DFT results

At the r²SCAN+D3(BJ) level, NbV2S6 in P-31m (remark: another spin order may be lower) shows a magnetic moment of 2.95 μB/formula unit.

According to r2SCAN, La3Hf4N4 in P-3m1 (remark: the magnetic order is undecided) has a magnetic moment of 0.1 μB/formula unit.

At the PBEsol level, CaC2-type barium peroxide shows a magnetic moment of 0.00 μB/formula unit.

At the r2SCAN level, NbMnFeGe in F-43m shows a magnetic moment of 0.00 μB/formula unit.

At the HSE06 level, K12SiTe3F10 in Im-3m shows a magnetic moment of 0.00 μB/formula unit.

At the PW91 level, TaMnH in Amm2 (remark: another spin order may be lower) shows a magnetic moment of 1.34 μB/formula unit.

At the r²SCAN+rVV10 level, KSrHgSb in F-43m shows a magnetic moment of 0.00 μB/formula unit.

At the r²SCAN+rVV10 level, RbSc3Te4 in P63/mmc shows a magnetic moment of 0.00 μB/formula unit.

At the r2SCAN level, SrIr2S4 in C2/m shows a magnetic moment of 0.00 μB/formula unit.

At the PBEsol level, EuFeCoP2 in I-4m2 (remark: another spin order may be lower) shows a magnetic moment of 6.81 μB/formula unit.

At the PBE level, V4GeS8 in F-43m (remark: other calculations of this phase find no net moment) shows a magnetic moment of 4.01 μB/formula unit.

According to HSE06, Cu2CdGeSe3S in Cm has a magnetic moment of 0.00 μB/formula unit.

At the r²SCAN+rVV10 level, Sc3In2Te6 in C2/m shows a magnetic moment of 0.00 μB/formula unit.

At the r²SCAN+rVV10 level, LiGeB6 in Cmce shows a magnetic moment of 0.00 μB/formula unit.

At the r2SCAN level, BaLaY4O8 in Amm2 shows a magnetic moment of 0.00 μB/formula unit.

According to PW91, B2 NiMn in Pm-3m has a magnetic moment of 4.37 μB/formula unit.

According to r2SCAN, LuScCo2Si4 in Amm2 has a magnetic moment of 0.00 μB/formula unit.

At the r2SCAN level, BiPO4 (bismuth phosphate) in Cmcm shows a magnetic moment of 0.00 μB/formula unit.

According to r2SCAN, Li3Ni2O5 in C2/m has a magnetic moment of 0.00 μB/formula unit.

At the r2SCAN level, Co2GeAs in Pmn21 shows a magnetic moment of 0.00 μB/formula unit.

According to r²SCAN+rVV10, Zn2AlTeCl5 in P1 has a magnetic moment of 0.00 μB/formula unit.

At the r2SCAN level, Na3Mn2TaO6 in Fddd shows a magnetic moment of 0.00 μB/formula unit.

At the r2SCAN level, YRh3C in Pm-3m shows a magnetic moment of 0.00 μB/formula unit.

At the r²SCAN+U+rVV10 level, CsKVCl6 in Cm shows a magnetic moment of 1.00 μB/formula unit.

At the r2SCAN level, Y3BiO4Br4 in Pmm2 shows a magnetic moment of 0.00 μB/formula unit.

According to AM05, MoAu5 in Cmmm (remark: not the ground state) has a magnetic moment of 2.03 μB/formula unit.

According to r²SCAN+rVV10, CrZr6I12 in R-3 has a magnetic moment of 0.00 μB/formula unit.

According to r²SCAN+rVV10, Tl2VOF5 in Imm2 has a magnetic moment of 0.00 μB/formula unit.

At the r2SCAN level, ScCoSn in P4/nmm shows a magnetic moment of 0.00 μB/formula unit.

At the PBE+U level, NaLi3V4O12 in C2 shows a magnetic moment of 0.00 μB/formula unit.

At the r2SCAN level, TiPt2 in P21/m shows a magnetic moment of 0.00 μB/formula unit.

At the HSE06 level, BaZnMnO4 in Fmm2 shows a magnetic moment of 0.00 μB/formula unit.